* La4AuBr5 in C2/m, no. 12: DFT-r2SCAN unit cell volume 700.4 Å³, number of atoms in the cell 20